First-principles data

| Compound | Space group | Method | Result |
|---|---|---|---|
| Sc6Ni2As | Immm | r²SCAN | unit cell volume 706.0 Å³; number of atoms in the cell 36 |
| Sr2Li2HfSe5 | C2/m, No. 12 | HSE06 | unit cell volume (Z = 2) 489.9 Å³ |
| Ta3ZnC2 | P63/mmc | r²SCAN | unit cell volume 158.6 Å³; number of formula units Z 2 |
| B1 NbC | - | PBEsol | unit cell volume (8 atoms) 88.11 Å³ |
| W2Co | I4/mcm, No. 140 | HSE06 | unit cell volume (12 atoms) 165.8 Å³ |
| Mg2In8Al | P4/mmm, No. 123 | r²SCAN | unit cell volume (11 atoms) 269.7 Å³ |
| Ag3ScAl2O6 | C2/m | PBEsol | unit cell volume 282.1 Å³; number of atoms in the cell 24 |
| MoSiC2 | P3m1, No. 156 | PET-MAD-S 1.6 (machine-learned potential) | unit cell volume (8 atoms) 91.79 Å³ |
| Sc2TaNbGe2 | P-4m2 | r²SCAN | unit cell volume 113.7 Å³; number of formula units Z 1; volume per atom 18.96 Å³ |
| Ba4AlP4 | P42/nmc | r2SCAN+rVV10 | unit cell volume 564.5 Å³; number of formula units Z 2 |
| KFeSe2 | C2/c, No. 15 | r2SCAN+rVV10 | unit cell volume 432.5 Å³; number of formula units Z 4 |
| Mn3SnC | P-4m2, No. 115 | PBE | unit cell volume 60.71 Å³; number of atoms in the cell 5 |
| PbZrO3 | P2_1/c, No. 14 | MACE-MPA-0 (machine-learned potential) | unit cell volume 310.1 Å³; number of formula units Z 4; volume per atom 15.50 Å³ |
| C8H24Cl2CuN4O8 | P-1, No. 2 | r2SCAN+rVV10 | unit cell volume 397.1 Å³; number of formula units Z 1; volume per atom 8.450 Å³ |
| wurtzite InAs | P63mc | PET-MAD-S 1.6 (machine-learned potential) | unit cell volume (Z = 2) 113.7 Å³ |
| HfZrO4 | P21/c | r²SCAN | unit cell volume 152.5 Å³; number of atoms in the cell 12 |
| KCoScBr6 | C2 | r2SCAN+U+rVV10 | unit cell volume (Z = 2) 560.0 Å³ |
| YAlS3 | Pnma, No. 62 | r2SCAN+rVV10 | unit cell volume 380.8 Å³; number of formula units Z 4 |
| PtNi4 | Immm, No. 71 | MACE-MPA-0 (machine-learned potential) | unit cell volume (10 atoms) 120.0 Å³ |
| SrCaPtAu | C2 | SevenNet-0 (machine-learned potential) | unit cell volume 211.6 Å³; number of formula units Z 2 |
| KTiS2 | R-3m, No. 166 | PBE | unit cell volume (hexagonal axes, 12 atoms) 253.7 Å³ |
| GaNb4S8 | F-43m, No. 216 | r²SCAN | unit cell volume (52 atoms) 1010 Å³ |
| Pb3Ga3Ge2SbO14 | P321, No. 150 | HSE06 | unit cell volume (Z = 1) 320.0 Å³ |
| HfSi4C3Ge2 | Cm, No. 8 | PET-OMAD-S (machine-learned potential) | unit cell volume (20 atoms) 289.9 Å³; volume per atom 14.50 Å³ |
| Ba2RhCu | P6_3/mmc, No. 194 | r2SCAN+rVV10 | unit cell volume (8 atoms) 275.5 Å³ |
| KNa2YBr6 | R3, No. 146 | r2SCAN+rVV10 | unit cell volume (hexagonal axes, 30 atoms) 964.5 Å³ |
| Ba2Ag2AsSb | P-6m2, No. 187 | PET-MAD-S 1.6+D3(BJ) (machine-learned potential) | unit cell volume 174.9 Å³; number of formula units Z 1 |
| Ga3AlPAs3 | Pmm2, No. 25 | PET-OMat-S (machine-learned potential) | unit cell volume 183.8 Å³; number of formula units Z 1; volume per atom 22.98 Å³ |
| HgWO4 | C2/c, No. 15 | r²SCAN | unit cell volume (24 atoms) 328.3 Å³ |
| KAg2YCl6 | R-3 | r²SCAN | unit cell volume (hexagonal axes, Z = 3) 899.3 Å³ |
| ordered Cd0.25Zn0.75Se0.5Te0.5 | Cmm2, No. 35 | PBE+D3(BJ) | unit cell volume (16 atoms) 434.0 Å³ |
| Co10Ni3Pt3 | Imm2, No. 44 | EAM (force field) | unit cell volume 370.8 Å³; number of formula units Z 2 |